Computed values

Within r2SCAN+U, Cu(BF₄)F in C2/c is found to have a modulus of the boron nuclear quadrupole coupling e²Qq/h of 0.192 MHz and a maximum boron nuclear quadrupole resonance (NQR) frequency of 0.105 MHz. Indium on the cadmium site in AgCdInS₃ in Cm (in the growth that favours it most) was studied in r2SCAN+rVV10 with HSE06 band edges, where its formation energy at the VBM for charge state +1 equals -0.40 eV and its formation energy at the VBM for charge state 0 equals 0.83 eV. antiperovskite MgNi₃C was studied in PBEsol, where its total magnetic moment per atom equals 0.00 Bohr magnetons per atom. Within PBEsol, yttrium substituting for zirconium in HfZrCu₂Sn₄ in P4mm (1 in 4) is found to have a substitution energy of -0.45 eV. the BiInO₃(010) surface in Pnma (outermost layer a half layer of BiO, subsurface O) was studied in r2SCAN, where its Bi surface-atom displacement along the outward normal, referenced to the slab center equals 0.12 angstrom and its O surface-atom displacement along the outward normal, referenced to the slab center equals -0.17 angstrom. LaY₃In₂ in Pmc2₁ was studied in r2SCAN, where its Bader volume averaged over La sites equals 28.5 Å^3, its Bader volume averaged over Y sites equals 20.7 Å^3 and its Bader volume averaged over In sites equals 43.3 Å^3. Pd3Cu2AgIn2 in R3m was studied in AM05 (remark: doubtful: it includes the strain energy of another functional's geometry), where its ΔH_f equals -0.28 eV/atom. Within r2SCAN, Nd5Ir2 in C2/c is found to have a plasma frequency ω_p of 2.1 eV, a ⟨v_F²⟩^(1/2) of 0.23 ×10⁶ m/s, an Allen–Dynes logarithmically averaged phonon energy of 7.0 meV, an α²F(ω)/ω-weighted RMS phonon energy of 8.8 meV, an Eliashberg function moment 2∫ω α²F(ω) dω of 59 meV² and a median phonon energy weighted by α²F(ω)/ω of 7.2 meV. Na3NdAc2Te6 in C2/m was studied in r2SCAN+rVV10 shifted to the HSE06 gap (remark: 4f levels left out), where its calculated offset of the absorption onset above the band gap equals 0.69 eV, its energy at which direct absorption first reaches 10 per micrometre equals 2.85 eV, its absorption coefficient at 589 nm from direct transitions equals 0.00 per μm and its maximum theoretical PV efficiency for a 0.5-micrometer-thick absorber (direct absorption only) equals 7.6 %. Within r2SCAN with HSE06 band edges, carbon substituting for phosphorus in ordered Ga₀.₂₅Al₀.₇₅P in P4̄3m is found to have an E(0/−) - E_VBM of 0.12 eV and an E_CBM - E(0/−) of 2.19 eV. Within r2SCAN, LaNdCu₂O₂S₂ in P4mm is found to have a m* of holes parallel to the (001) plane of 0.90 m_e and a hole effective mass along the c axis of 5.0 m_e. Within PBEsol, AgNi₂Sn in P4/mmm is found to have a density of electronic states g(E) within roughly 0.2 eV on either side of the Fermi level of 0.659 states/eV per atom, a ⟨v_F⟩ of 3.619 10⁵ m/s, a Voigt–Reuss–Hill shear modulus of 45.32 GPa, a modulus of elasticity (Hill average) of 124.0 GPa, a C11 of 236.4 GPa and a C12 of 86.67 GPa. Y₂Br₃ in C2/m was studied in r2SCAN+rVV10, where its convex hull distance ΔE_hull equals 0.0 meV per atom, its E_coh per atom equals 4.39 eV/atom and its mass density equals 4.70 g/cm3. Within PBEsol, CaNiAsN in P4/nmm is found to have a frequency of the lowest Γ-point optical mode (negative values denote imaginary frequencies) of 129.8 cm^-1, a phonon-limited basal-plane resistivity at 300 K of 29.10 μΩ-cm, a phonon resistivity ρ_ph parallel to c at T = 300 K of 111.5 μΩ-cm, a λ_e-ph of 0.332 and an electron MFP at 300 K of 5.020 nm. Within r2SCAN+rVV10, Ba₃P in P3̄1m is found to have a K_0 of 11 GPa. Within r2SCAN, Ti8Cu3Ag in P4/mmm is found to have a reflectance (λ = 450 nm) of 57 %, a reflectance (λ = 550 nm) of 62 %, a reflectance (λ = 633 nm) of 61 % and a reflectance (λ = 650 nm) of 61 %. Within r2SCAN+rVV10, LuAlTa₂O₈ in Cmmm is found to have a CBM effective mass of 1.31 m_e. Holes in Bi3SbTe6 in P21/m was studied in r2SCAN + SOC (remark: The undoped crystal's own electrons and holes change the coefficient by 10 μV/K or more up to 10¹⁹ per cm³ at 600 K and up to 10²⁰ at 900 K, and the second set's often at heavier doping and lower temperature too. Those values, of which some even have their sign reversed, hang on the gap, and on giving electrons and holes the same relaxation time. r2SCAN usually makes a gap too narrow. HSE06 gives these bands a gap of 0.48 eV), where its Seebeck coefficient S at T = 600 K and doping concentration 1e+19 cm⁻³ equals 240 μV/K and its Seebeck coefficient S at T = 600 K and doping concentration 1e+20 cm⁻³ equals 232 μV/K. Within r2SCAN, Sr₂Pt₄CuP₃ in P4̄m2 is found to have a Pt 5d PDOS per atom integrated over occupied states of 9.0, a band center ε_5d − E_F of occupied Pt states of -3.89 eV, a Cu 3d PDOS per atom integrated over occupied states of 9.8, a band center ε_3d − E_F of occupied Cu states of -2.77 eV, a P 3p PDOS per atom integrated over occupied states of 3.8 and a band center ε_3p − E_F of occupied P states of -4.67 eV. TiVMoRh in F4̄3m was studied in r2SCAN, where its C11 equals 424 GPa, its C12 equals 124 GPa and its C44 equals 75.5 GPa. Ba₃Al₂UO₈ in P3̄m1 was studied in r2SCAN+U, where its calculated minimum direct band gap equals 2.03 eV and its calculated band gap including spin-orbit coupling equals 1.68 eV. Within HSE06, the FrInO₂(110) surface in I4̄2d (20.2 Å film) is found to have a calculated energy band gap of 2.78 eV. Electron transport in LiAlSe₂ in Pna2₁ was studied in HSE06 + SOC, where its Seebeck coefficient S at T = 600 K and doping concentration 1e+18 cm⁻³ equals -498 μV/K, its Seebeck coefficient S at T = 600 K and doping concentration 1e+19 cm⁻³ equals -315 μV/K, its Seebeck coefficient S at T = 600 K and doping concentration 1e+20 cm⁻³ equals -199 μV/K and its Seebeck coefficient S at T = 600 K and doping concentration 1e+21 cm⁻³ equals -89 μV/K. Within r2SCAN, CeY2UO8 in Pmmm is found to have a convex hull distance ΔE_hull of 8 meV per atom, an E_coh per atom of 7.09 eV/atom, a mass density of 7.44 g/cm3 and a formation enthalpy with spin-orbit coupling of -3.748 eV/atom. Within HSE06, VSb₂ in I4/mcm (-3% biaxial strain in the (110) plane, other dimensions held) is found to have a frequency of the lowest Γ-point optical mode (negative values denote imaginary frequencies) of 133.3 cm^-1. Within HSE06, L12 PtCu₃ is found to have a density of electronic states g(E) within roughly 0.4 eV on either side of the Fermi level of 0.282 states/eV per atom. Within HSE06, Na₂CeCo₃F₁₂ in R3̄m is found to have a calculated minimum direct band gap of 2.56 eV. Within vdW-DF2, Fe₂CoNiGe₈ in Immm (remark: doubtful: it includes the strain energy of another functional's geometry) is found to have an enthalpy of mixing ΔH_mix from the Cmmm end members FeCoGe₄ and FeNiGe₄ of -2.945 meV per atom. Within r2SCAN+U and HSE06, Cu₂FeCrO₄ in P3̄m1 is found to have a low-frequency dielectric constant of 10.8. ScAlN₂(110) (Pmc2₁) [wurtzite (10-10)] with an AlSb(110) (F4̄3m) overlayer was studied in r2SCAN+rVV10 with HSE06 band edges, where its valence band offset of AlSb with respect to ScAlN₂ equals 2.43 eV and its conduction band offset of AlSb with respect to ScAlN₂ equals -0.22 eV. Within PBEsol, Li3TaSSe3 in R3m is found to have a K_0 of 10 GPa. Within r2SCAN, CaSc₄ in I4/mmm is found to have a Sc 3d projected DOS at the Fermi level (states/eV per Sc atom) of 0.44 and a Ca 3d projected DOS at the Fermi level (states/eV per Ca atom) of 0.24.